antimony pentoxide in C2/c
functional: r2SCAN+rVV10
unit cell volume: 319.5 Å³
number of formula units Z: 4

Y8C3I9 in C2/m
functional: r2SCAN+rVV10
unit cell volume: 1148 Å³
number of formula units Z: 2

SrSi2O5 in C2/c
functional: GGA-PBE
volume of the conventional unit cell (Z = 4): 351.0 Å³

K-Sn-Bi compound KSnBi in P63mc
functional: GGA-PBEsol
volume of the unit cell (Z = 2): 226.4 Å³